Calculated properties

Q: What does r2SCAN give for SrInAlTe2Se2 (Pnc2, No. 30)?
A: The average bond length from Se to its 2 closest atoms is 2.523 Å.